{"compound": "Ni3AuAl2", "space_group": "P6/mmm", "method": "GGA-PBEsol", "conventional cell volume (Z = 1) [Å³]": 85.72}
{"compound": "Ti3Ir2RhIn3", "space_group": "P-62m", "method": "HSE", "conventional cell volume [Å³]": 150.6, "number of formula units Z": 1, "volume per atom [Å³]": 16.73}
{"compound": "Mg4LaGa3", "space_group": "P4/mmm", "method": "r2SCAN+SOC", "cell volume V [Å³]": 180.3, "number of atoms in the cell": 8}
{"compound": "TlNiIO6", "space_group": "P312", "method": "r²SCAN", "cell volume (9 atoms) [Å³]": 108.9}
{"compound": "Mn3GeN", "space_group": "I4/mcm", "method": "r²SCAN", "unit-cell volume (20 atoms) [Å³]": 250.8, "volume per atom [Å³]": 12.54}
{"compound": "Zr3PTe3", "space_group": "P21/m", "method": "r2SCAN+rVV10", "cell volume V (Z = 2) [Å³]": 352.2}
{"compound": "In6Mo7N14", "space_group": "P63/m", "method": "r²SCAN", "volume of the conventional unit cell [Å³]": 625.3, "number of formula units Z": 2}
{"compound": "TiNbRu3Al", "space_group": "Amm2", "method": "MACE-MPA-0 (machine-learned potential)", "volume of the unit cell [Å³]": 177.0, "number of atoms in the cell": 12}
{"compound": "cubic antiperovskite Ca3AuN", "method": "GGA-PBEsol", "volume of the conventional unit cell (Z = 1) [Å³]": 108.2}
{"compound": "GaSbO4", "space_group": "P21/c", "method": "r²SCAN", "volume of the unit cell [Å³]": 129.8, "number of formula units Z": 2}
{"compound": "CuSiO3 (copper metasilicate)", "space_group": "Pmma", "method": "HSE", "volume of the unit cell [Å³]": 126.9, "number of atoms in the cell": 10}
{"compound": "RhAsSe", "space_group": "P213", "method": "r2SCAN+D4", "unit-cell volume (12 atoms) [Å³]": 210.4}
{"compound": "SrSn2Se4", "space_group": "Fdd2", "method": "r2SCANh", "remark": "it relaxed far from the starting structure", "cell volume V [Å³]": 7000, "number of atoms in the cell": 224}
{"compound": "Na2SeCl2Br4", "space_group": "I4/m", "method": "r2SCAN+D4", "volume of the unit cell [Å³]": 494.7, "number of atoms in the cell": 18}
{"compound": "Al2AsP", "space_group": "P-4m2", "method": "GGA-PBE", "unit cell volume [Å³]": 88.59, "number of formula units Z": 1}
{"compound": "La3Ru2Al3", "space_group": "C2/m", "method": "r²SCAN", "conventional cell volume (16 atoms) [Å³]": 381.8}
{"compound": "ErS2", "space_group": "I4/mcm", "method": "r²SCAN", "volume of the conventional unit cell (Z = 4) [Å³]": 240.4}
{"compound": "K2Ag8MnAl5F28", "space_group": "P4/m", "method": "r2SCAN+rVV10", "unit cell volume [Å³]": 555.3, "number of atoms in the cell": 44}
{"compound": "SrCaO2", "space_group": "P4/mmm", "method": "LDA", "cell volume V [Å³]": 59.11, "number of formula units Z": 1}
{"compound": "AlMo5", "space_group": "Cmmm", "method": "HSE", "unit cell volume (12 atoms) [Å³]": 183.1}
{"compound": "HfMnTe4", "space_group": "P-3m1", "method": "rev-vdW-DF2", "volume of the conventional unit cell (6 atoms) [Å³]": 163.9}
{"compound": "TiTa2Ru3", "space_group": "P4/mmm", "method": "MACE-MPA-0 (machine-learned potential)", "unit-cell volume [Å³]": 92.78, "number of atoms in the cell": 6}
{"compound": "WSe3 (tungsten triselenide)", "space_group": "P4/ncc", "method": "PBE+D3(BJ)", "unit cell volume (Z = 4) [Å³]": 446.6}
{"compound": "Tl5U2Br12", "space_group": "C2/m", "method": "r2SCAN+U", "conventional cell volume [Å³]": 1544, "number of atoms in the cell": 38}